First-principles data

Compound  Symmetry  System  Theory  Result
CdGa₂SnAs₄  I-42m, No. 121  -  r2SCAN+rVV10  formation energy -0.29 eV per atom
AcPtGeO₆  P312, No. 149  -  hybrid DFT (HSE06)  theoretical energy band gap 0.90 eV
Sr₂CeThP₄  P2/m, No. 10  -  r2SCAN+rVV10  energy above the hull (EAH) 2 meV atom⁻¹; E_coh per atom 5.16 eV per atom; ρ 5.16 g/cc; DFT+SOC formation energy -1.567 eV per atom
Fe2Ni3  I4/mmm  element: N  DFT (r2SCAN)  theoretical bandgap of the N-filled structure 0.00 eV